Computed values

| Crystal | Space group | Method | Single-crystal elastic constant C11 [GPa] | Single-crystal elastic constant C13 [GPa] |
|---|---|---|---|---|
| paraelectric SbSI | Pnma | vdW-DF-cx | 36.6 | 9.0 |